Calculated properties

LiTlGeF6 (P312) / r²SCAN+rVV10 / volume of the conventional unit cell (9 atoms) 134.9 Å³
HfSi2N4 (Pm, #6) / PET-OMat-S (machine-learned potential) / volume of the conventional unit cell 172.3 Å³ / number of formula units Z 2 / volume per atom 12.31 Å³
WVC2 (P31m, #157) / hybrid DFT (HSE06) / volume of the conventional unit cell 123.4 Å³ / number of atoms in the cell 12
Ni6In2C (Fm-3m, #225) / DFT (r2SCAN) / volume of the conventional unit cell 425.1 Å³ / number of formula units Z 4 / volume per atom 11.81 Å³
NbSi4C3Ge2 (P3m1, #156) / SevenNet-l3i5 (machine-learned potential) / volume of the conventional unit cell (10 atoms) 140.8 Å³
Ba5MnN5 (C2/m) / DFT (r2SCAN) / volume of the conventional unit cell (44 atoms) 1084 Å³
ordered CdS0.2Se0.4Te0.4 (R3m, #160) / DFT-PBEsol / volume of the conventional unit cell (hexagonal axes) 710.9 Å³ / number of atoms in the cell 30 / volume per atom 23.70 Å³
thallium selenite (P321, #150) / r²SCAN+rVV10 / volume of the conventional unit cell 239.8 Å³ / number of formula units Z 2
ordered ZrTa0.5Nb0.5N2 (P-6m2, #187) / DFT (r2SCAN) / volume of the conventional unit cell (8 atoms) 90.11 Å³
tungsten tetrachloride (C2/m, #12) / revPBE+D3 / volume of the conventional unit cell (20 atoms) 454.8 Å³
Sr2NiBi2O6 (Cmce, #64) / PBE+U / volume of the conventional unit cell (Z = 4) 743.6 Å³ / volume per atom 16.90 Å³
Cu2In2STe3 (C2, #5) / PET-MAD-S 1.6 (machine-learned potential) / volume of the conventional unit cell 443.7 Å³ / number of formula units Z 2
monoclinic germanium arsenide / optB88-vdW / volume of the conventional unit cell 591.7 Å³ / number of atoms in the cell 24 / volume per atom 24.66 Å³
Zr3W2N6 (R-3m) / DFT (r2SCAN) / volume of the conventional unit cell (hexagonal axes) 390.1 Å³ / number of atoms in the cell 33
ZnGeN2 (P3m1) / DFT (LDA) / volume of the conventional unit cell 44.86 Å³ / number of atoms in the cell 4
Sr2TiRuO6 (P4/mcc, #124) / DFT-PBE / volume of the conventional unit cell (Z = 2) 245.0 Å³
PoBiBr (P3m1, #156) / rev-vdW-DF2 / volume of the conventional unit cell (3 atoms) 107.3 Å³
CrWN2 (Pmm2) / MACE-MPA-0 (machine-learned potential) / volume of the conventional unit cell 36.27 Å³ / number of formula units Z 1
CeHgSn (P63mc, #186) / DFT-PBEsol / volume of the conventional unit cell 150.5 Å³ / number of atoms in the cell 6
In2Al2N3As (Pm, #6) / PET-MAD-S 1.6 (machine-learned potential) / volume of the conventional unit cell 122.9 Å³ / number of formula units Z 1
Mg2SnCdS4 (C2/m, #12) / DFT-PBEsol / volume of the conventional unit cell (16 atoms) 314.5 Å³ / volume per atom 19.66 Å³
CsBiS2 (R-3m, #166) / DFT-PBEsol / volume of the conventional unit cell (hexagonal axes) 356.2 Å³ / number of atoms in the cell 12
rock-salt scandium antimonide / DFT (r2SCAN) / volume of the conventional unit cell 204.3 Å³ / number of atoms in the cell 8
ThScCu4 (F-43m, #216) / DFT (r2SCAN) / volume of the conventional unit cell 392.6 Å³ / number of atoms in the cell 24